## amorphous Te-Sb-Ge-Se (21 at.% Sb, 10 at.% Ge and 10 at.% Se, balance Te)
r2SCAN with HSE06's shift results
remark: a learned potential made the glass; this method failed a lab check: Tauc gap, between like materials
theoretical Tauc gap: 0.648 eV

## amorphous Zr-Si-O (cation ratio Zr:Si = 57:43)
r2SCAN with HSE06's shift results
remark: a learned potential made the glass
theoretical Tauc gap: 5.425 eV
n at 633 nm: 1.874

## amorphous Al76Hf15Si9 oxide
r2SCAN with HSE06's shift results
remark: a learned potential made the glass
theoretical Tauc gap: 5.922 eV
n at 633 nm: 1.741

## amorphous aluminum silicon potassium oxide (Si/(Al+Si+K) = 0.39, K/(Al+Si+K) = 0.1)
r2SCAN with HSE06's shift results
remark: a learned potential made the glass
theoretical Tauc gap: 6.051 eV
n at 633 nm: 1.531